| Compound | Space group | Theory | Remark | Result |
|---|---|---|---|---|
| UAs2 | P4/nmm | DFT (PBEsol) | other calculations of this phase find no net moment | net magnetic moment 1.32 μB per formula unit |
| calcite-type InBO3 | R-3c | r2SCAN meta-GGA | - | total spin moment per formula unit 0.00 μB |
| Np3Se4 | I-43d | MVS | - | net moment 12.94 μB/formula unit |
| AlGa2AsTe3 | Cm | HSE06 hybrid DFT | - | net magnetic moment 0.00 μB per formula unit |
| FeMn2O3 | I-4m2 | r2SCAN+U | - | net moment 0.00 μB/formula unit |
| Zn2GeSiP4 | I-4 | HSE06 hybrid DFT | - | total magnetic moment 0.00 μB per formula unit |
| La8Ti5ReO24 | R-3 | r2SCAN+U | - | net moment per formula unit 0.00 μB |
| InAs3O9 | P-1 | r2SCAN meta-GGA | - | total magnetic moment 0.00 μB/formula unit |
| RhMnCrGe | F-43m | r2SCAN meta-GGA | - | magnetic moment per formula unit 1.6 μB |
| Li3BN2 | C2/c | r2SCAN meta-GGA | - | total magnetization per formula unit 0.00 Bohr magnetons |
| TaCo2Te3 | P21/m | r2SCAN+rVV10 | other calculations of this phase find no net moment | total magnetization per formula unit 2.46 Bohr magnetons |
| Al2FeLaO6 | P4/mmm | DFT (PBEsol) | not the ground state | magnetic moment 5.0 μB per formula unit |
| Bi2AuPtLa2 | P-3m1 | r2SCAN+D4 | - | net magnetic moment 0.00 μB per formula unit |
| TiVCoAl | F-43m | r2SCAN+rVV10 | - | magnetic moment 3.0 μB per formula unit |
| Fe2Ba2OSe2Cl2 | I4/mmm | DFT (PBEsol) | another spin order may be lower | total magnetic moment 7.98 μB per formula unit |
| Hf2MnN4 | P6_3/mmc | r2SCAN meta-GGA | the magnetic order is undecided | total spin moment 3.03 μB per formula unit |